DFT-r2SCAN predicts that rhombohedral P₂S₂Sc₂TlZr (No. 166) has a unit cell volume (hexagonal axes) of 1000 Å³ and a number of atoms in the cell of 48.